First-principles data

| Crystal | Symmetry | Theory | Total magnetic moment [μB/formula unit] |
|---|---|---|---|
| SiAs4Se8 | F-43m, No. 216 | r2SCAN+rVV10 | 0.00 |